| formula | space group | case | method | result |
|---|---|---|---|---|
| pyrite-type PbO2 | Pa-3 | +4.5% uniaxial strain along [001], other dimensions held | PBEsol | strain energy 15.98 meV/atom; uniaxial stress (tension positive) 8.565 GPa |
| Cd6S2SeTe3 | P3m1 | neutral Cd vacancy (site 6 of 6), 36-atom cell, from the pure elements | r2SCAN | E_form 3.23 eV |
| Ca3Pd3Ga2 | Cmcm | - | r2SCAN | CIELAB lightness L* 84; CIE a* -3; CIELAB yellow-blue coordinate b* 12; CIELAB chroma C* 12 |
| Ti2CuAg | P4mm | - | r2SCAN | volume 15.5 Å³ per atom |
| BaAg3F6 | Cmmm | - | r2SCAN | mean net atomic charge of Ag from Bader analysis 0.92 e; mean net atomic charge of Ba from Bader analysis 1.73 e; mean net atomic charge of F from Bader analysis -0.75 e |
| LuCuZrS4 | Imma | - | r2SCAN | computed minimum direct band gap 0.08 eV |
| Al2PSb | R3m | - | PET-OMAD-S+D3(BJ) (machine-learned potential) | lattice thermal conductivity (κxx + κyy + κzz)/3 at 300 K 24.43 W m⁻¹ K⁻¹; κ_lat ⊥ c at 300 K 25.89 W m⁻¹ K⁻¹; lattice thermal conductivity in the c direction at 300 K 21.53 W m⁻¹ K⁻¹; orientation-averaged phonon thermal conductivity at 300 K for isotopically pure material 24.70 W m⁻¹ K⁻¹ |
| Cr(SO4)F | C2/c | - | r2SCAN+U | vibrational Helmholtz free energy at 50 K 92 meV/atom; vibrational Helmholtz free energy at 100 K 91 meV/atom; vibrational Helmholtz free energy at 200 K 84 meV/atom; vibrational Helmholtz free energy at 298 K 71 meV/atom; vibrational Helmholtz free energy at 1000 K -147 meV/atom |
| TiIn3N4 | Pm | - | r2SCAN | E_f -0.39 eV atom⁻¹ |
| Mg2SnVO6 | P1 | - | HSE06 | computed minimum direct band gap 2.89 eV; computed energy gap including spin-orbit interaction 2.72 eV |
| Nb2NiIr5 | Amm2 | - | r2SCAN | Im ε_inter at ħω = 0.5 eV 87; Im ε_inter at ħω = 0.75 eV 46; Im ε_inter at ħω = 1 eV 35; Im ε_inter at ħω = 1.25 eV 29; Im ε_inter at ħω = 1.5 eV 31; Im ε_inter at ħω = 2 eV 32 |
| YPtF7 | P21/c | - | r2SCAN0 | static k value 5.7 |
| Cu3Ti2Nb2O12 | C2/m | - | r2SCAN | elastic shear modulus 111 GPa; Young's modulus E 286 GPa; Poisson's ratio ν 0.29; volumetric mass density 5.36 g/cm^3; bulk modulus 229 GPa; universal anisotropy index (5G_V/GR + KV/KR − 6) 0.41 |
| YGa4 | P21/m | - | r2SCAN | Re(ε) at 633 nm 5.5; imaginary permittivity ε″ at 633 nm 29 |
| Hg5Se3Te2 | Imm2 | (010) surface, 11.1 Å film | r2SCAN | surface electron affinity χ 4.78 eV |
| LiMn2(P2O7)2 | P1 | - | r2SCAN+U shifted to the HSE06 gap | long-wavelength index of refraction 1.95; electronic part of the relative permittivity (εel) 3.81; n at 589 nm 1.99; long-wavelength birefringence 0.215; birefringence Δn at 589 nm 0.685; direct-transition absorption onset at α = 1 × 10⁴ cm⁻¹ 1.68 eV |